Calculated properties

Q: What does r2SCAN+rVV10 give for BaPdSnBi (Cmcm)?
A: The Im ε_inter at ħω = 0.5 eV is 38, the Im ε_inter at ħω = 0.75 eV is 31, the Im ε_inter at ħω = 1 eV is 30, the Im ε_inter at ħω = 1.25 eV is 22, the Im ε_inter at ħω = 1.5 eV is 19 and the Im ε_inter at ħω = 2 eV is 16.

Q: What does r²SCAN give for TiVSb (I4/mmm)?
A: The Im ε_inter at ħω = 3 eV is 12 and the Im ε_inter at ħω = 5 eV is 8.4.

Q: What does r²SCAN give for TaPd6Ga (P4/mmm)?
A: The Im ε_inter at ħω = 0.5 eV is 7.2, the Im ε_inter at ħω = 0.75 eV is 11, the Im ε_inter at ħω = 1 eV is 35, the Im ε_inter at ħω = 1.25 eV is 51, the Im ε_inter at ħω = 1.5 eV is 48 and the Im ε_inter at ħω = 2 eV is 34.

Task: estimate the r²SCAN result for Ir3Te4Se2 (C2/m).
Answer: Im ε_inter at ħω = 0.5 eV 2.2, Im ε_inter at ħω = 0.75 eV 13, Im ε_inter at ħω = 1 eV 17, Im ε_inter at ħω = 1.25 eV 15, Im ε_inter at ħω = 1.5 eV 14 and Im ε_inter at ħω = 2 eV 17

Task: estimate the r²SCAN result for CuAu3GaAl (P21/m).
Answer: Im ε_inter at ħω = 3 eV 10 and Im ε_inter at ħω = 5 eV 4.8

Task: estimate the r2SCAN+rVV10 result for BaAuBi2 (Cmcm).
Answer: Im ε_inter at ħω = 3 eV 13 and Im ε_inter at ħω = 5 eV 7.2

Task: estimate the r²SCAN result for Sc6Zn2Ga (Immm).
Answer: Im ε_inter at ħω = 3 eV 8.3 and Im ε_inter at ħω = 5 eV 6.6

Task: estimate the r²SCAN result for La2PdZn3Ge4 (P-4m2).
Answer: Im ε_inter at ħω = 0.5 eV 50, Im ε_inter at ħω = 0.75 eV 36, Im ε_inter at ħω = 1 eV 32, Im ε_inter at ħω = 1.25 eV 35, Im ε_inter at ħω = 1.5 eV 31 and Im ε_inter at ħω = 2 eV 24

Q: What does r²SCAN give for LaMg2Ge2 (lanthanum magnesium germanide) (P4/mmm)?
A: The Im ε_inter at ħω = 3 eV is 13 and the Im ε_inter at ħω = 5 eV is 8.0.

Q: What does r²SCAN give for the Sc-Pd-Zn-Al compound Sc4PdZn2Al (R-3m)?
A: The Im ε_inter at ħω = 0.5 eV is 63, the Im ε_inter at ħω = 0.75 eV is 34, the Im ε_inter at ħω = 1 eV is 19, the Im ε_inter at ħω = 1.25 eV is 18, the Im ε_inter at ħω = 1.5 eV is 17 and the Im ε_inter at ħω = 2 eV is 16.

Task: estimate the r²SCAN result for CsCl-type ScAg.
Answer: Im ε_inter at ħω = 3 eV 7.9 and Im ε_inter at ħω = 5 eV 5.4

Q: What does r²SCAN give for the Mg-Cu compound MgCu4 (I4/m)?
A: The Im ε_inter at ħω = 0.5 eV is 66, the Im ε_inter at ħω = 0.75 eV is 40, the Im ε_inter at ħω = 1 eV is 13, the Im ε_inter at ħω = 1.25 eV is 6.5, the Im ε_inter at ħω = 1.5 eV is 3.6 and the Im ε_inter at ħω = 2 eV is 3.1.